Crystal  Space group  System  Theory  Remark  Result
Ca2LiICl3F  P-1  -  r2SCAN+rVV10  -  shear modulus 6 GPa; Young's modulus 17 GPa
Al3Dy2Ge4  Cmce  -  r2SCAN  -  nearest neighbours (Al–Ge) 2.50 Å; nearest neighbours (Dy–Ge) 3.04 Å
Nb3Ru4In  R-3m  -  PBEsol  -  calculated band gap 0.00 eV
In2VCl5  Imm2  -  r2SCAN+U+rVV10  -  hole mass within layers 1.6 m_e; hole density of states mass 0.72 m_e; effective density of valence states at 300 K 1.5e+19 per cm³; distance to the next valence band of its spin 0.33 eV; distance to the valence top of the other spin 0.59 eV
AuCsO2  Cmcm  -  r2SCAN  -  electron density of states mass 5.9 m_e; effective density of conduction states at 300 K 3.6e+20 per cm³; distance to the next conduction band 0.00 eV; hole mass 2.3 m_e; hole density of states mass 5.9 m_e; effective density of valence states at 300 K 3.6e+20 per cm³
NiPtCu2  Pmmm  on the lattice of Ru2PtNi  LDA  -  net moment 0.00 μB per atom
GaAlRe2Si2  I-4m2  -  PET-OMAD-S (machine-learned potential)  -  bulk modulus 202 GPa
HfPtSr2O6  P2_1/c  Na-for-Sr substitution  r2SCAN, against HSE06's band edges  -  dopant acceptor level above the valence-band top 0.47 eV; defect's deepest level, from the nearer band edge 0.47 eV
Cu6ZnGa3  P21/m  -  r2SCAN  -  field gradient Vzz (Zn) 1.32 ×10²¹ V/m²; field gradient's asymmetry (Zn) 0.27; quadrupole coupling size (Zn) 3.89 MHz; highest NQR line (Zn) 1.15 MHz
ZnNaGe  Imm2  -  linear response in r2SCAN  -  electron-phonon coupling λ 0.99
HfSiO4  I41/amd  vacancy of Si next to interstitial H  PBE0  the host may rearrange around v_Si–H_i(0)  transition level above valence band (0/-3) 3.08 eV
Zn2SrP2(10-11) surface  P-3m1  outermost layer Zn, subsurface P, from the bulk band edges  r2SCAN  -  surface electron affinity 2.60 eV